{"compound": "orthorhombic HfNiIr", "space_group": "Cmcm", "method": "DFT-r2SCAN", "asymmetry parameter of the electric field gradient at Hf": 0.86, "principal EFG component Vzz at the Ni site [×10²¹ V/m²]": -1.32, "asymmetry parameter of the electric field gradient at Ni": 0.81}
{"compound": "orthorhombic BaF (barium monofluoride)", "space_group": "Fddd", "method": "DFT-r2SCAN", "asymmetry parameter of the electric field gradient at Ba": 0.30, "asymmetry parameter of the electric field gradient at F": 0.86}
{"compound": "cubic Cs3NbPo4", "space_group": "I-43m", "method": "r²SCAN+rVV10", "asymmetry parameter of the electric field gradient at Po": 0.00}
{"compound": "LaCr3Ti4O12", "space_group": "Im-3", "method": "r²SCAN+U", "asymmetry parameter of the electric field gradient at Ti": 0.00, "absolute value of the nuclear quadrupole coupling constant of titanium [MHz]": 16.2, "highest ν_NQR(Ti) [MHz]": 3.46, "principal EFG component Vzz at the O site [×10²¹ V/m²]": -1.62, "asymmetry parameter of the electric field gradient at O": 0.21, "absolute value of the nuclear quadrupole coupling constant of oxygen [MHz]": 1.00}
{"compound": "rhombohedral BaSr3", "space_group": "R-3m", "method": "DFT-r2SCAN", "asymmetry parameter of the electric field gradient at Ba": 0.00, "asymmetry parameter of the electric field gradient at Sr": 0.92}
{"compound": "LaPt3AuB", "space_group": "P6/mmm", "method": "DFT-r2SCAN", "asymmetry parameter of the electric field gradient at B": 0.00}
{"compound": "monoclinic Y2CuFeO6", "space_group": "P21/c", "method": "r²SCAN+U", "asymmetry parameter of the electric field gradient at Fe": 0.50}